Simulation summary

We ran r²SCAN on Au$_2$Ga$_2$Sb in P6$_3$/mmc and found that its DOS at the Fermi level (SOC included) is 0.34 per eV per atom.

We ran r²SCAN on NiRh4 in Immm and found that its interband part of Im ε(ω) at a photon energy of 0.5 eV is 208, its interband part of Im ε(ω) at a photon energy of 0.75 eV is 139, its interband part of Im ε(ω) at a photon energy of 1 eV is 88, its interband part of Im ε(ω) at a photon energy of 1.25 eV is 62, its interband part of Im ε(ω) at a photon energy of 1.5 eV is 50 and its interband part of Im ε(ω) at a photon energy of 2 eV is 30.

When La$_2$Pd$_3$Ga$_9$ in C2/c is calculated with r²SCAN, the d$_{NN}$(Pd–Ga) is 2.63 Å and the d$_{NN}$(La–Ga) is 3.11 Å.

When a neutral Sc-site vacancy in ScFe$_4$P$_2$ in P4$_2$/mnm (Sc-rich limit) is calculated with r²SCAN, the E$_{form}$ is 4.15 eV.

We ran r²SCAN+U+rVV10 on FrVCl$_3$ in P6$_3$/mmc and found that its hole effective mass m$_h$* in the (001) plane is 25 m₀ and its m$_h$* (∥ c) is 11 m₀.

We ran HSE06 on CdRhPdZn in F$\bar{4}$3m and found that its mean density of states in a window of roughly ±0.2 eV centred on E$_F$ is 0.149 states/eV per atom, its Hill-averaged shear modulus G$_H$ is 56.62 GPa, its modulus of elasticity (Hill average) is 150.7 GPa, its elastic stiffness constant C$_{11}$ is 201.3 GPa, its elastic stiffness constant C$_{12}$ is 121.5 GPa and its elastic stiffness constant C$_{44}$ is 71.62 GPa.

When PbZrO$_3$ in Cm is calculated with r²SCAN, the wavenumber of the most intense infrared band is 215 cm⁻¹, the intensity of the strongest IR band is 1046 km/mol, the total infrared intensity is 6893 km/mol and the maximum polar-mode LO frequency ω$_{LO}$ is 760 cm⁻¹.

When a film of tetragonal BaSrTi$_2$O$_6$ (100) [perovskite (110)] on monoclinic Cu$_2$GeSe$_3$ (010) is calculated with r²SCAN+rVV10 with HSE06 band edges, the valence band step from Cu$_2$GeSe$_3$ to BaSrTi$_2$O$_6$ is -2.54 eV and the conduction band step from Cu$_2$GeSe$_3$ to BaSrTi$_2$O$_6$ is 0.28 eV.

When Ti on Si's site in 3C-SiC in F-43m (in the growth that favours it most) is calculated with r²SCAN with HSE06 band edges, the formation energy (charge 0, Fermi level at VBM) is 2.44 eV and the formation energy (charge -1, Fermi level at VBM) is 5.41 eV.

We ran r²SCAN on Rh2O3(II)-type In$_2$O$_3$ and found that its B/G is 2.44, its longitudinal speed of sound is 6.16 km/s, its transverse speed of sound is 3.17 km/s, its Debye sound velocity v$_D$ is 3.55 km/s, its Debye characteristic temperature is 457 K and its glass limit of κ$_{lat}$ is 1.3 W/(m·K).

When LuTa on amorphous HfSiO$_4$ is calculated with r²SCAN (remark: a learned potential made the glass; this method failed a lab check: effective work function on HfO₂), the effective work function of the metal on the dielectric is 3.713 eV.

When ScCo$_4$Al$_8$ in I4/mmm is calculated with r²SCAN, the electronic DOS at the Fermi energy is 0.54 per eV per atom.